DFT results

According to a learned potential, GdTiTaO6 (gadolinium titanium tantalum oxide) (Pna21, orthorhombic) (pair: Ta Ti) has a minimum ΔE_swap for one atom pair (MLIP energies and geometries, no DFT relaxation) of 0.15 eV and a machine-learned potential energy difference, lowest competing ordering minus the given structure, in cells relaxed by that potential and not by DFT (smallest cells, or any size if clearly below that structure) of 1 meV atom⁻¹.